{"compound": "SrRh2GeSi", "space_group": "P4/nmm", "method": "r²SCAN", "real part of the dielectric function at 633 nm": -7.3, "ε_2 at 633 nm": 10}